Simulation summary

According to r²SCAN, Sc12Ni6Al [Im-3] has a number of electrons outside the atoms per formula unit of 0.98.

At the AK13 level, Cd2Al2S2Se3 [P-3m1] shows a hole conductivity effective mass (directional harmonic mean) of 0.621 m_e.

At the r²SCAN+rVV10 level, SrMgCl4 [I41/a] shows a conduction-band effective mass parallel to the ab plane of 0.39 m_e and an effective mass of electrons along the crystallographic c axis of 0.42 m_e.

At the r²SCAN level, Ge3Si5 [R3m] (-1.6% strain applied along the [0001] axis) (remark: without LO-TO splitting) shows a highest-frequency Γ mode without LO–TO splitting of 499 cm-1.